First-principles data

compound & symmetry & case & method & remark & result \\
\hline
Ag2CuSn & Amm2 & - & GGA-PBEsol & - & calculated density 9.420 g/cc; average distance from each atom to its closest neighbor 2.711 Å; unit-cell edge length a 4.402 Å; lattice parameter b 2.906 Å; c-axis lattice parameter 10.97 Å; average distance from the Cu site to its 7 nearest neighbors 2.824 Å \\
monoclinic Sr$_{3}$RhSn$_{3}$ & C2/m & - & r²SCAN & - & shear modulus μ 22.2 GPa; elastic modulus 57.1 GPa; Poisson's ratio 0.29; calculated density 5.64 g/cc; inverse volume compressibility 44.1 GPa; universal anisotropy index A^U 0.44 \\
HfTaNb2 & P4/mmm & - & r²SCAN & - & lightness (L*) 76; color coordinate a* 13; CIELAB yellow-blue coordinate b* 6; C* 14 \\
Cs4K2BiP & P-6m2 & - & r2SCAN shifted to the HSE06 gap + spin-orbit coupling & - & zero-frequency electronic refractive index 2.76; optical permittivity ε$_{opt}$ 7.64; n(589 nm) 2.00; birefringence in the long-wavelength limit 0.071; optical birefringence at 589 nm 0.336; threshold energy for direct absorption of 1 per micrometer 0.71 eV \\
anti-Ruddlesden–Popper Ba4As2O & I4/mmm & - & r2SCAN + spin-orbit coupling & The undoped crystal's own electrons and holes change the coefficient by 10 μV/K or more up to 10¹⁸ per cm³ at 900 K, and the second set's often at heavier doping and lower temperature too. Those values hang on the gap, and on giving electrons and holes the same relaxation time. r2SCAN usually makes a gap too narrow. HSE06 gives these bands a gap of 1.13 eV & undoped Seebeck coefficient at 600 K -289 μV/K; undoped Seebeck coefficient at 900 K -271 μV/K \\
monoclinic Rb$_{4}$Np$_{3}$PuO$_{12}$ & C2/m & - & r2SCAN+U & - & E$_{hull}$ 50 meV atom⁻¹; calculated density 7.61 g/cc \\
CaPd5Si & P4/mmm & - & r²SCAN & - & absorptive part of the interband relative permittivity at 3 eV 12; absorptive part of the interband relative permittivity at 5 eV 7.2 \\
tetragonal Au$_{9}$AgIn$_{2}$ & I4/mmm & I4/mmm order with 67% unlike pairs & SevenNet-0 (machine-learned potential) & - & modulus of rigidity (Hill average) 3.75 GPa; polycrystalline Young's modulus (Hill) 11.12 GPa; maximum phonon frequency at Γ (simulation cell) 116.4 cm-1; ΔE relative to the P4/mmm configuration -8.063 meV atom⁻¹; Hill-averaged Poisson ratio 0.484; polycrystalline longitudinal elastic wave velocity v$_{l}$ 2.772 km s⁻¹ \\